First-principles data

According to HSE06+SOC, electron transport in GaInCu2S4 (space group I-42m, #121) has a 600 K Seebeck coefficient when doped to 1e+18 carriers per cubic centimeter of -364 μV/K, a 600 K Seebeck coefficient when doped to 1e+19 carriers per cubic centimeter of -180 μV/K and a 600 K Seebeck coefficient when doped to 1e+20 carriers per cubic centimeter of -60 μV/K.
According to r²SCAN+SOC, electron transport in InSbSe (space group Pm, #6) has a 600 K Seebeck coefficient when doped to 1e+18 carriers per cubic centimeter of -482 μV/K, a 600 K Seebeck coefficient when doped to 1e+19 carriers per cubic centimeter of -289 μV/K, a 600 K Seebeck coefficient when doped to 1e+20 carriers per cubic centimeter of -145 μV/K and a 600 K Seebeck coefficient when doped to 1e+21 carriers per cubic centimeter of -77 μV/K.
At the r²SCAN+SOC level, electron transport in Bi2Sr2Ba (space group P-3m1, #164) (remark: The undoped crystal's own electrons and holes change the coefficient by 10 μV/K or more up to 10¹⁸ per cm³ at 900 K, and the second set's often at heavier doping and lower temperature too. Those values hang on the gap, and on giving electrons and holes the same relaxation time. r2SCAN usually makes a gap too narrow. HSE06 gives these bands a gap of 1.01 eV) shows a 600 K Seebeck coefficient when doped to 1e+18 carriers per cubic centimeter of -639 μV/K, a 600 K Seebeck coefficient when doped to 1e+19 carriers per cubic centimeter of -441 μV/K, a 600 K Seebeck coefficient when doped to 1e+20 carriers per cubic centimeter of -250 μV/K and a 600 K Seebeck coefficient when doped to 1e+21 carriers per cubic centimeter of -98 μV/K.
According to HSE06+SOC, electron transport in perovskite SnCaO3 has a 600 K Seebeck coefficient when doped to 1e+18 carriers per cubic centimeter of -462 μV/K, a 600 K Seebeck coefficient when doped to 1e+19 carriers per cubic centimeter of -268 μV/K and a 600 K Seebeck coefficient when doped to 1e+20 carriers per cubic centimeter of -103 μV/K.
At the HSE06+SOC level, holes in BiRbCs2F6 (space group Fm-3m, #225) shows a 600 K Seebeck coefficient when doped to 1e+18 carriers per cubic centimeter of 747 μV/K, a 600 K Seebeck coefficient when doped to 1e+19 carriers per cubic centimeter of 549 μV/K, a 600 K Seebeck coefficient when doped to 1e+20 carriers per cubic centimeter of 351 μV/K and a 600 K Seebeck coefficient when doped to 1e+21 carriers per cubic centimeter of 152 μV/K.
At the r²SCAN+SOC level, holes in CaH4P2O8 (space group P-1) (remark: The holes are so heavy that they may hop rather than move in bands, which the calculation assumes) shows a 600 K Seebeck coefficient when doped to 1e+18 carriers per cubic centimeter of 816 μV/K, a 600 K Seebeck coefficient when doped to 1e+19 carriers per cubic centimeter of 617 μV/K, a 600 K Seebeck coefficient when doped to 1e+20 carriers per cubic centimeter of 419 μV/K and a 600 K Seebeck coefficient when doped to 1e+21 carriers per cubic centimeter of 222 μV/K.
According to r²SCAN+SOC, electrons in Ba4Zn3F14 (space group P-62m) has a 600 K Seebeck coefficient when doped to 1e+18 carriers per cubic centimeter of -516 μV/K, a 600 K Seebeck coefficient when doped to 1e+19 carriers per cubic centimeter of -320 μV/K and a 600 K Seebeck coefficient when doped to 1e+20 carriers per cubic centimeter of -141 μV/K.
According to r²SCAN+SOC, electron transport in Dion–Jacobson Nb3Ca2RbO10 has a 600 K Seebeck coefficient when doped to 1e+18 carriers per cubic centimeter of -544 μV/K, a 600 K Seebeck coefficient when doped to 1e+19 carriers per cubic centimeter of -348 μV/K, a 600 K Seebeck coefficient when doped to 1e+20 carriers per cubic centimeter of -173 μV/K and a 600 K Seebeck coefficient when doped to 1e+21 carriers per cubic centimeter of -43 μV/K.
At the HSE06+SOC level, holes in TiBaF6 (space group R-3m, #166) shows a 600 K Seebeck coefficient when doped to 1e+18 carriers per cubic centimeter of 752 μV/K, a 600 K Seebeck coefficient when doped to 1e+19 carriers per cubic centimeter of 554 μV/K, a 600 K Seebeck coefficient when doped to 1e+20 carriers per cubic centimeter of 357 μV/K and a 600 K Seebeck coefficient when doped to 1e+21 carriers per cubic centimeter of 169 μV/K.
According to r²SCAN+SOC, holes in Y4N2Te2Se (space group C2/m) (remark: The undoped crystal's own electrons and holes change the coefficient by 10 μV/K or more up to 10¹⁸ per cm³ at 600 K and up to 10¹⁹ at 900 K, and the second set's often at heavier doping and lower temperature too. Those values hang on the gap, and on giving electrons and holes the same relaxation time. r2SCAN usually makes a gap too narrow. HSE06 gives these bands a gap of 1.05 eV) has a 600 K Seebeck coefficient when doped to 1e+18 carriers per cubic centimeter of 572 μV/K, a 600 K Seebeck coefficient when doped to 1e+19 carriers per cubic centimeter of 384 μV/K, a 600 K Seebeck coefficient when doped to 1e+20 carriers per cubic centimeter of 196 μV/K and a 600 K Seebeck coefficient when doped to 1e+21 carriers per cubic centimeter of 52 μV/K.
At the r²SCAN+SOC level, electron transport in Bi4La2O9 (space group C2, #5) shows a 600 K Seebeck coefficient when doped to 1e+18 carriers per cubic centimeter of -694 μV/K, a 600 K Seebeck coefficient when doped to 1e+19 carriers per cubic centimeter of -495 μV/K, a 600 K Seebeck coefficient when doped to 1e+20 carriers per cubic centimeter of -297 μV/K and a 600 K Seebeck coefficient when doped to 1e+21 carriers per cubic centimeter of -109 μV/K.
According to r²SCAN+SOC, holes in Bi2CsBr7 (space group P-1, #2) (remark: The holes are so heavy that they may hop rather than move in bands, which the calculation assumes) has a 600 K Seebeck coefficient when doped to 1e+18 carriers per cubic centimeter of 763 μV/K, a 600 K Seebeck coefficient when doped to 1e+19 carriers per cubic centimeter of 565 μV/K, a 600 K Seebeck coefficient when doped to 1e+20 carriers per cubic centimeter of 366 μV/K and a 600 K Seebeck coefficient when doped to 1e+21 carriers per cubic centimeter of 168 μV/K.
At the r²SCAN+SOC level, electron transport in BaLiGe2 (space group Pnma, #62) (remark: The undoped crystal's own electrons and holes change the coefficient by 10 μV/K or more up to 10²¹ per cm³ at 300 K, up to 10²¹ at 600 K and up to 10²¹ at 900 K, and the second set's often at heavier doping and lower temperature too. Those values, of which some even have their sign reversed, hang on the overlap, and on giving electrons and holes the same relaxation time. r2SCAN can close a real gap. HSE06 gives these bands no gap) shows a 600 K Seebeck coefficient when doped to 1e+18 carriers per cubic centimeter of 2 μV/K, a 600 K Seebeck coefficient when doped to 1e+19 carriers per cubic centimeter of 2 μV/K, a 600 K Seebeck coefficient when doped to 1e+20 carriers per cubic centimeter of 2 μV/K and a 600 K Seebeck coefficient when doped to 1e+21 carriers per cubic centimeter of 5 μV/K.
At the HSE06+SOC level, electrons in Cu2InAlSe4 (space group I-42m) shows a 600 K Seebeck coefficient when doped to 1e+18 carriers per cubic centimeter of -334 μV/K, a 600 K Seebeck coefficient when doped to 1e+19 carriers per cubic centimeter of -155 μV/K and a 600 K Seebeck coefficient when doped to 1e+20 carriers per cubic centimeter of -58 μV/K.
According to r²SCAN+SOC, holes in SnO (space group Pca21) has a 600 K Seebeck coefficient when doped to 1e+18 carriers per cubic centimeter of 632 μV/K, a 600 K Seebeck coefficient when doped to 1e+19 carriers per cubic centimeter of 434 μV/K, a 600 K Seebeck coefficient when doped to 1e+20 carriers per cubic centimeter of 241 μV/K and a 600 K Seebeck coefficient when doped to 1e+21 carriers per cubic centimeter of 80 μV/K.
At the r²SCAN+SOC level, holes in CuBi2AgO2Se2 (space group P-4m2, #115) (remark: The undoped crystal's own electrons and holes change the coefficient by 10 μV/K or more up to 10¹⁹ per cm³ at 600 K and up to 10²⁰ at 900 K, and the second set's often at heavier doping and lower temperature too. Those values, of which some even have their sign reversed, hang on the gap, and on giving electrons and holes the same relaxation time. r2SCAN usually makes a gap too narrow. HSE06 gives these bands a gap of 0.83 eV) shows a 600 K Seebeck coefficient when doped to 1e+18 carriers per cubic centimeter of -50 μV/K, a 600 K Seebeck coefficient when doped to 1e+19 carriers per cubic centimeter of 452 μV/K, a 600 K Seebeck coefficient when doped to 1e+20 carriers per cubic centimeter of 330 μV/K and a 600 K Seebeck coefficient when doped to 1e+21 carriers per cubic centimeter of 153 μV/K.
At the r²SCAN+SOC level, holes in Cu2InGaSe4 (space group I-4) (remark: The undoped crystal's own electrons and holes change the coefficient by 10 μV/K or more up to 10¹⁹ per cm³ at 600 K and up to 10²⁰ at 900 K, and the second set's often at heavier doping and lower temperature too. Those values, of which some even have their sign reversed, hang on the gap, and on giving electrons and holes the same relaxation time. r2SCAN usually makes a gap too narrow. HSE06 gives these bands a gap of 1.03 eV) shows a 600 K Seebeck coefficient when doped to 1e+18 carriers per cubic centimeter of -96 μV/K, a 600 K Seebeck coefficient when doped to 1e+19 carriers per cubic centimeter of 404 μV/K, a 600 K Seebeck coefficient when doped to 1e+20 carriers per cubic centimeter of 284 μV/K and a 600 K Seebeck coefficient when doped to 1e+21 carriers per cubic centimeter of 126 μV/K.
At the HSE06+SOC level, electrons in KNa3WO5 (space group C2/m) (remark: The electrons are so heavy that they may hop rather than move in bands, which the calculation assumes) shows a 600 K Seebeck coefficient when doped to 1e+18 carriers per cubic centimeter of -802 μV/K, a 600 K Seebeck coefficient when doped to 1e+19 carriers per cubic centimeter of -604 μV/K, a 600 K Seebeck coefficient when doped to 1e+20 carriers per cubic centimeter of -405 μV/K and a 600 K Seebeck coefficient when doped to 1e+21 carriers per cubic centimeter of -205 μV/K.
According to HSE06+SOC, electron transport in Hf2Se3S (space group P-3m1, #164) has a 600 K Seebeck coefficient when doped to 1e+18 carriers per cubic centimeter of -634 μV/K, a 600 K Seebeck coefficient when doped to 1e+19 carriers per cubic centimeter of -437 μV/K, a 600 K Seebeck coefficient when doped to 1e+20 carriers per cubic centimeter of -251 μV/K and a 600 K Seebeck coefficient when doped to 1e+21 carriers per cubic centimeter of -115 μV/K.
According to r²SCAN+SOC, electrons in KAlMo2O8 (space group P-3m1) (remark: The electrons are so heavy that they may hop rather than move in bands, which the calculation assumes) has a 600 K Seebeck coefficient when doped to 1e+18 carriers per cubic centimeter of -851 μV/K, a 600 K Seebeck coefficient when doped to 1e+19 carriers per cubic centimeter of -653 μV/K, a 600 K Seebeck coefficient when doped to 1e+20 carriers per cubic centimeter of -454 μV/K and a 600 K Seebeck coefficient when doped to 1e+21 carriers per cubic centimeter of -254 μV/K.
At the r²SCAN+SOC level, electron transport in Ti6Ba2O11N2 (space group Cm, #8) shows a 600 K Seebeck coefficient when doped to 1e+18 carriers per cubic centimeter of -734 μV/K, a 600 K Seebeck coefficient when doped to 1e+19 carriers per cubic centimeter of -535 μV/K, a 600 K Seebeck coefficient when doped to 1e+20 carriers per cubic centimeter of -338 μV/K and a 600 K Seebeck coefficient when doped to 1e+21 carriers per cubic centimeter of -147 μV/K.
According to r²SCAN+SOC, electron transport in Lu2O3 (space group Ia-3, #206) has a 600 K Seebeck coefficient when doped to 1e+18 carriers per cubic centimeter of -480 μV/K, a 600 K Seebeck coefficient when doped to 1e+19 carriers per cubic centimeter of -285 μV/K and a 600 K Seebeck coefficient when doped to 1e+20 carriers per cubic centimeter of -114 μV/K.
At the HSE06+SOC level, electron transport in Al3ScC3 (space group P63/mmc, #194) shows a 600 K Seebeck coefficient when doped to 1e+18 carriers per cubic centimeter of -588 μV/K, a 600 K Seebeck coefficient when doped to 1e+19 carriers per cubic centimeter of -392 μV/K, a 600 K Seebeck coefficient when doped to 1e+20 carriers per cubic centimeter of -204 μV/K and a 600 K Seebeck coefficient when doped to 1e+21 carriers per cubic centimeter of -69 μV/K.
According to r²SCAN+SOC, holes in Bi2GeSe4 (space group R3m, #160) (remark: The undoped crystal's own electrons and holes change the coefficient by 10 μV/K or more up to 10¹⁹ per cm³ at 300 K, up to 10²⁰ at 600 K and up to 10²⁰ at 900 K, and the second set's often at heavier doping and lower temperature too. Those values, of which some even have their sign reversed, hang on the overlap, and on giving electrons and holes the same relaxation time. r2SCAN can close a real gap. HSE06 gives these bands a gap of 0.03 eV) has a 600 K Seebeck coefficient when doped to 1e+18 carriers per cubic centimeter of 23 μV/K, a 600 K Seebeck coefficient when doped to 1e+19 carriers per cubic centimeter of 35 μV/K, a 600 K Seebeck coefficient when doped to 1e+20 carriers per cubic centimeter of 103 μV/K and a 600 K Seebeck coefficient when doped to 1e+21 carriers per cubic centimeter of 53 μV/K.